Calculated properties

Au₅Sc (F4̄3m, no. 216)
functional: MS1
cell volume (Z = 4): 436.9 Å³

Mg3NiPd2Sn3 (I-4m2)
functional: r2SCAN meta-GGA
cell volume (Z = 2): 361.6 Å³

B₂Ba₃Pt₆Rh (R3̄m, no. 166)
functional: r2SCAN meta-GGA
cell volume (hexagonal axes, 36 atoms): 662.8 Å³

Co₃Ge₂ (R3̄m, no. 166)
functional: r2SCAN meta-GGA
cell volume (hexagonal axes): 389.4 Å³
number of formula units Z: 6
volume per atom: 12.98 Å³

IrNiSi₄ (R3̄m, no. 166)
functional: DFT (PBEsol)
cell volume (hexagonal axes): 256.2 Å³
number of formula units Z: 3
volume per atom: 14.23 Å³

LiRbTe (P6̄m2, no. 187)
functional: DFT (PBEsol)
cell volume (3 atoms): 100.1 Å³

AgAu₂Pd₄ (C2/c, no. 15)
functional: r2SCAN meta-GGA
cell volume (Z = 4): 448.0 Å³

KCuCo3O8 (C2/m)
functional: r2SCAN+U
cell volume (Z = 2): 355.7 Å³

KPb₂S₃Tl (C2, no. 5)
functional: r2SCAN+rVV10
cell volume: 772.0 Å³
number of atoms in the cell: 28

uranyl tellurite (UTeO₅) (Pbcm, no. 57)
functional: r2SCAN+rVV10
cell volume (Z = 4): 389.2 Å³
volume per atom: 13.90 Å³

Au₂MgSi₂Sr (P3̄m1, no. 164)
functional: r2SCAN+SOC
cell volume (6 atoms): 121.0 Å³

Cs₃O₄Sb (Pmmn, no. 59)
functional: r2SCAN meta-GGA
cell volume (Z = 2): 408.5 Å³

HfWO4 (I-4m2)
functional: PET-OMat-S (machine-learned potential)
remark: doubtful: it relaxed to a cell whose proportions differ from the given one's by over 8%
cell volume (12 atoms): 167.7 Å³
volume per atom: 13.97 Å³

B2 AlSc (Pm3̄m, no. 221)
functional: r2SCAN meta-GGA
cell volume: 38.24 Å³
number of formula units Z: 1

FeMnPt₂ (Pmmm, no. 47)
functional: DFT (PBEsol)
remark: not the ground state
cell volume (Z = 1): 54.99 Å³

C₂Hf₃ScTe₂ (P3m1, no. 156)
functional: r2SCAN meta-GGA
cell volume (Z = 1): 141.3 Å³

HfTiMoPd (P4mm)
functional: DFT (PBEsol)
cell volume: 65.69 Å³
number of atoms in the cell: 4

tin dioxide (SnO₂) (Fd3̄m, no. 227)
functional: DFT (PBE)
cell volume (Z = 8): 707.8 Å³
volume per atom: 29.49 Å³

CdMg₃O₆Zn₂ (P1, no. 1)
functional: DFT (PBEsol)
cell volume (12 atoms): 150.2 Å³

Ag2HfSeO6 (R3)
functional: r2SCAN meta-GGA
cell volume (hexagonal axes, Z = 3): 389.9 Å³

Al2TeSe2 (R-3m)
functional: r2SCAN+rVV10
cell volume (hexagonal axes): 350.1 Å³
number of formula units Z: 3

Al₃Cu (Pm3̄m, no. 221)
functional: PET-OMAD-S (machine-learned potential)
cell volume (Z = 1): 58.83 Å³
volume per atom: 14.71 Å³

HgOSc₃ (Pm3̄m, no. 221)
functional: r2SCAN meta-GGA
cell volume: 85.00 Å³
number of atoms in the cell: 5

Ga₂₆N₂₅Na₈ (P3m1, no. 156)
functional: r2SCAN meta-GGA
cell volume: 816.6 Å³
number of atoms in the cell: 59